Simulation summary

Calculations on monoclinic Sr2Mn(OH)6 in P2_1/c, No. 14 with derived from displacements and Berry phases for the dielectric response (r2SCAN+U) yield a lowest polar transverse optical phonon frequency ωTO of 96 cm⁻¹.